{"compound": "Mn1 Nb1 O6 V1", "space_group": "Cm", "method": "r2SCAN+U", "elastic constant (C44) [GPa]": 39.9, "elastic constant (C55) [GPa]": 64.4, "elastic constant (C66) [GPa]": 51.0, "elastic constant (C15) [GPa]": 10.8, "elastic constant (C25) [GPa]": -16.4, "elastic constant (C35) [GPa]": -16.1}
{"compound": "As2 Ge1 S3 Sc6", "space_group": "C2/m", "method": "r2SCAN", "elastic constant (C46) [GPa]": -9.2}
{"compound": "Ba1 Mo1 O8 P2", "space_group": "P1̄", "method": "r2SCAN+U", "elastic constant (C11) [GPa]": 123, "elastic constant (C12) [GPa]": 52.5, "elastic constant (C13) [GPa]": 37.4, "elastic constant (C22) [GPa]": 146, "elastic constant (C23) [GPa]": 61.0, "elastic constant (C33) [GPa]": 120}
{"compound": "Bi2 Pd1 Pt1 Sr1", "space_group": "P2₁/m", "method": "r2SCAN+rVV10", "elastic constant (C11) [GPa]": 108, "elastic constant (C12) [GPa]": 61.8, "elastic constant (C13) [GPa]": 73.9, "elastic constant (C22) [GPa]": 104, "elastic constant (C23) [GPa]": 68.4, "elastic constant (C33) [GPa]": 106}
{"compound": "C8H8AgN3O3", "space_group": "P-1", "method": "r2SCAN+rVV10", "elastic constant (C45) [GPa]": 1.1, "elastic constant (C46) [GPa]": -1.0, "elastic constant (C56) [GPa]": -0.7}
{"compound": "Ba2 Ce1 O6 Ta1", "space_group": "C2/m", "method": "r2SCAN+U", "elastic constant (C44) [GPa]": 30.4, "elastic constant (C55) [GPa]": 69.0, "elastic constant (C66) [GPa]": 31.4, "elastic constant (C15) [GPa]": 7.6, "elastic constant (C25) [GPa]": -16.4, "elastic constant (C35) [GPa]": -12.1}
{"compound": "Y12Ni6Pb", "space_group": "Im-3", "method": "r2SCAN", "elastic constant (C11) [GPa]": 102, "elastic constant (C12) [GPa]": 38.3, "elastic constant (C44) [GPa]": 27.7}
{"compound": "NH₄Y(SO₄)₂·H₂O", "space_group": "P2₁/c", "method": "r2SCAN", "elastic constant (C44) [GPa]": 27.8, "elastic constant (C55) [GPa]": 26.6, "elastic constant (C66) [GPa]": 12.0, "elastic constant (C15) [GPa]": 1.2, "elastic constant (C25) [GPa]": 2.3, "elastic constant (C35) [GPa]": 8.6}
{"compound": "B1 S5 Y6", "space_group": "C2/m", "method": "r2SCAN", "elastic constant (C44) [GPa]": 77.1, "elastic constant (C55) [GPa]": 78.2, "elastic constant (C66) [GPa]": 62.5, "elastic constant (C15) [GPa]": -20.6, "elastic constant (C25) [GPa]": 21.3, "elastic constant (C35) [GPa]": 0.5}
{"compound": "O24 P7 V4", "space_group": "P1̄", "method": "r2SCAN+U", "elastic constant (C44) [GPa]": 46.0, "elastic constant (C55) [GPa]": 43.9, "elastic constant (C66) [GPa]": 73.1, "elastic constant (C14) [GPa]": -13.2, "elastic constant (C15) [GPa]": -6.0, "elastic constant (C16) [GPa]": -8.2}
{"compound": "Ge2 Mn13", "space_group": "P1̄", "method": "r2SCAN", "elastic constant (C44) [GPa]": 65.1, "elastic constant (C55) [GPa]": 66.1, "elastic constant (C66) [GPa]": 35.3, "elastic constant (C14) [GPa]": -12.4, "elastic constant (C15) [GPa]": -11.2, "elastic constant (C16) [GPa]": -2.9}
{"compound": "gadolinium calcium oxoborate", "space_group": "Cm", "method": "r2SCAN", "elastic constant (C46) [GPa]": 4.5}
{"compound": "As2 Ba1 In2", "space_group": "P2₁/m", "method": "r2SCAN+rVV10", "elastic constant (C46) [GPa]": 1.6}
{"compound": "Sc8C3OS4", "space_group": "R-3m", "method": "r2SCAN", "elastic constant (C11) [GPa]": 262, "elastic constant (C12) [GPa]": 71.0, "elastic constant (C13) [GPa]": 70.2, "elastic constant (C33) [GPa]": 255, "elastic constant (C44) [GPa]": 104, "elastic constant (C14) [GPa]": -9.1}
{"compound": "Ba4Ge2O", "space_group": "P21/m", "method": "r2SCAN", "remark": "elastically unstable", "elastic constant (C46) [GPa]": -0.5}
{"compound": "BaGeOF4", "space_group": "Pbcm", "method": "r2SCAN", "elastic constant (C44) [GPa]": 32.4, "elastic constant (C55) [GPa]": 11.4, "elastic constant (C66) [GPa]": 30.9}
{"compound": "Au1 La3 Mg3 Pd2", "space_group": "P6̄2m", "method": "r2SCAN", "elastic constant (C11) [GPa]": 86.1, "elastic constant (C12) [GPa]": 43.9, "elastic constant (C13) [GPa]": 54.2, "elastic constant (C33) [GPa]": 94.0, "elastic constant (C44) [GPa]": 29.5}
{"compound": "Ba2 Ni1 Pd1 Sb2", "space_group": "P6̄m2", "method": "r2SCAN+rVV10", "elastic constant (C11) [GPa]": 102, "elastic constant (C12) [GPa]": 61.5, "elastic constant (C13) [GPa]": 31.7, "elastic constant (C33) [GPa]": 79.4, "elastic constant (C44) [GPa]": 27.0}
{"compound": "Ta5Nb2W5", "space_group": "C2/m", "method": "r2SCAN", "elastic constant (C46) [GPa]": -1.9}
{"compound": "GdMoO4F", "space_group": "P21/c", "method": "r2SCAN", "elastic constant (C44) [GPa]": 31.8, "elastic constant (C55) [GPa]": 39.4, "elastic constant (C66) [GPa]": 35.7, "elastic constant (C15) [GPa]": -3.8, "elastic constant (C25) [GPa]": 3.5, "elastic constant (C35) [GPa]": -12.8}
{"compound": "Ca1 In4 La1 Pd2", "space_group": "Amm2", "method": "r2SCAN", "elastic constant (C11) [GPa]": 98.8, "elastic constant (C12) [GPa]": 69.6, "elastic constant (C13) [GPa]": 50.0, "elastic constant (C22) [GPa]": 121, "elastic constant (C23) [GPa]": 51.8, "elastic constant (C33) [GPa]": 96.9}
{"compound": "Rb2MnP2S6", "space_group": "P21/c", "method": "r2SCAN+rVV10", "elastic constant (C46) [GPa]": 1.2}
{"compound": "As2 Pd8 Si1", "space_group": "C2/m", "method": "r2SCAN", "elastic constant (C44) [GPa]": 40.7, "elastic constant (C55) [GPa]": 20.3, "elastic constant (C66) [GPa]": 28.7, "elastic constant (C15) [GPa]": -14.2, "elastic constant (C25) [GPa]": 5.2, "elastic constant (C35) [GPa]": 15.4}
{"compound": "Al3 Ca3 Ga1", "space_group": "C2/m", "method": "r2SCAN", "elastic constant (C46) [GPa]": 1.9}
{"compound": "Co1 Rh1 Zr4", "space_group": "I422", "method": "r2SCAN", "elastic constant (C11) [GPa]": 169, "elastic constant (C12) [GPa]": 146, "elastic constant (C13) [GPa]": 74.6, "elastic constant (C33) [GPa]": 158, "elastic constant (C44) [GPa]": 25.6, "elastic constant (C66) [GPa]": 31.5}
{"compound": "Ca2ThSi8O20", "space_group": "I422", "method": "r2SCAN", "elastic constant (C11) [GPa]": 209, "elastic constant (C12) [GPa]": 83.4, "elastic constant (C13) [GPa]": 89.3, "elastic constant (C33) [GPa]": 198, "elastic constant (C44) [GPa]": 53.0, "elastic constant (C66) [GPa]": 41.3}
{"compound": "Al2 Ga1 Ir3", "space_group": "P4/mmm", "method": "r2SCAN", "elastic constant (C11) [GPa]": 353, "elastic constant (C12) [GPa]": 201, "elastic constant (C13) [GPa]": 197, "elastic constant (C33) [GPa]": 359, "elastic constant (C44) [GPa]": 119, "elastic constant (C66) [GPa]": 124}
{"compound": "Ca2PdIn", "space_group": "P4/mmm", "method": "r2SCAN", "elastic constant (C11) [GPa]": 74.5, "elastic constant (C12) [GPa]": 27.9, "elastic constant (C13) [GPa]": 41.3, "elastic constant (C33) [GPa]": 54.5, "elastic constant (C44) [GPa]": 27.8, "elastic constant (C66) [GPa]": 32.4}
{"compound": "V6InGa", "space_group": "Pm-3", "method": "r2SCAN", "elastic constant (C11) [GPa]": 216, "elastic constant (C12) [GPa]": 74.3, "elastic constant (C44) [GPa]": 55.4}
{"compound": "Cl6 Eu5 O4 Si1", "space_group": "C2/c", "method": "r2SCAN", "elastic constant (C46) [GPa]": -6.3}
{"compound": "Ba4 Nb4 O11", "space_group": "Cmmm", "method": "r2SCAN", "elastic constant (C44) [GPa]": 71.9, "elastic constant (C55) [GPa]": 87.5, "elastic constant (C66) [GPa]": 75.7}
{"compound": "Ruddlesden–Popper SrTb₂Fe₂O₇", "method": "r2SCAN+U", "elastic constant (C11) [GPa]": 255, "elastic constant (C12) [GPa]": 113, "elastic constant (C13) [GPa]": 125, "elastic constant (C33) [GPa]": 251, "elastic constant (C44) [GPa]": 89.4, "elastic constant (C66) [GPa]": 78.3}